First-principles data

* Y2C [Cmcm]: r2SCAN+SOC formation energy -0.38 eV per atom
* tetragonal GaZn₂HgCu₃SiTe₈ [P4̄]: HSE06 formation energy -0.37 eV per atom
* monoclinic GaAl₃Sc₄ [Cm]: r²SCAN formation energy -0.50 eV per atom
* trigonal Lu₂YLa₃O₉ [P3m1]: HSE06 formation energy -3.58 eV per atom
* trigonal HgLi₂K₃F₉ [P3̄m1]: r²SCAN formation energy -2.41 eV per atom
* CaTi2Bi2O [P4/mmm]: r²SCAN formation energy -1.30 eV per atom
* SrAg2Au [I4/mmm]: r2SCAN-L formation energy -0.25 eV per atom
* tetragonal Pd₄ScCa₃ [P4/mmm]: r²SCAN formation energy -0.73 eV per atom